| compound | space group | system | theory | result |
|---|---|---|---|---|
| CY2 | R-3m | -1.5% [0001] uniaxial strain | PET-OMat-S (machine-learned potential) | lowest optical phonon at the zone centre (negative if imaginary) 131.1 cm⁻¹ |
| GaN2Sc | P3m1 | - | MACE-MPA-0 (machine-learned potential) | lowest optical phonon at the zone centre (negative if imaginary) 119.6 cm⁻¹ |
| tetragonal F2HK | - | at 16 GPa | PBEsol | lowest optical phonon at the zone centre (negative if imaginary) 44.98 cm⁻¹ |
| AlCo2Ta | P4/mmm | - | PBEsol | lowest optical phonon at the zone centre (negative if imaginary) 144.7 cm⁻¹; resistivity from phonons at 300 K (in the basal plane) 20.58 μΩ cm; resistivity from phonons at 300 K (along c) 12.53 μΩ cm; electrons' mean free path at 300 K 7.803 nm |